DFT results

C4 Ge1 Nb2 Ti1 in P3m1, trigonal, keeping the Nb2TiSiC4 lattice by DFT-PBEsol → bulk modulus 205 GPa
As1 Rh1 Se1 in Pbca, orthorhombic by r2SCAN+rVV10 → bulk modulus 141 GPa